With r²SCAN, we obtain for the Ge 3d core level of Ni4Ge3Si in P21/m (reference: germanium, in space group 227) a core-level binding energy referenced to the Fermi level of 29.00 eV, a chemical shift of the core level of -0.36 eV, an initial-state contribution to the core-level shift of 0.00 eV and a final-state relaxation component of ΔBE of -0.36 eV.
With r²SCAN, we obtain for the Cu 2p core level of HfCuSiAs in P4/nmm, No. 129 (reference: copper, in space group 225) a core-level binding energy referenced to the Fermi level of 933.54 eV, a chemical shift of the core level of 0.84 eV, an initial-state contribution to the core-level shift of 0.60 eV and a final-state relaxation component of ΔBE of 0.24 eV.
Calculations on the Bi 4f core level of tsumoite (bismuth monotelluride) (reference: bismuth, in space group 166) with r²SCAN yield a core-level binding energy referenced to the Fermi level of 157.61 eV, a chemical shift of the core level of 0.61 eV, an initial-state contribution to the core-level shift of 0.62 eV and a final-state relaxation component of ΔBE of -0.01 eV.
Calculations on the Te 3d core level of Nb<sub>2</sub>Te<sub>3</sub> in C2/m, No. 12 (reference: NiTe2, in space group 164) with r²SCAN yield a core-level binding energy referenced to the Fermi level of 572.49 eV, a chemical shift of the core level of -0.13 eV, an initial-state contribution to the core-level shift of -0.59 eV and a final-state relaxation component of ΔBE of 0.46 eV.
With r²SCAN, we obtain for the Ca 2p core level of Ca<sub>2</sub>Tl<sub>8</sub>Pb in P4/mmm, No. 123 (reference: calcium, in space group 225) a core-level binding energy referenced to the Fermi level of 345.92 eV, a chemical shift of the core level of -0.28 eV, an initial-state contribution to the core-level shift of -0.24 eV and a final-state relaxation component of ΔBE of -0.04 eV.
Calculations on the Al 2p core level of Fe<sub>2</sub>AlB<sub>2</sub> MAB phase (reference: aluminium, in space group 225) with r²SCAN yield a core-level binding energy referenced to the Fermi level of 72.76 eV, a chemical shift of the core level of 0.06 eV, an initial-state contribution to the core-level shift of -0.51 eV and a final-state relaxation component of ΔBE of 0.57 eV.
Calculations on the Ru 3d core level of SrRuO3 in I4/mcm (reference: ruthenium, in space group 194) with r²SCAN yield a core-level binding energy referenced to the Fermi level of 281.01 eV, a chemical shift of the core level of 1.01 eV, an initial-state contribution to the core-level shift of 1.40 eV and a final-state relaxation component of ΔBE of -0.39 eV.
With r²SCAN, we obtain for the Ir 4f core level of CuAu-I-type MnIr (reference: iridium, in space group 225) a core-level binding energy referenced to the Fermi level of 60.16 eV, a chemical shift of the core level of -0.64 eV, an initial-state contribution to the core-level shift of -0.69 eV and a final-state relaxation component of ΔBE of 0.04 eV.
Calculations on the Ag 3d5/2 core level of AgMnIn4S8 in R3m with HSE yield a core-level binding energy referenced to the Fermi level of 364.69 eV.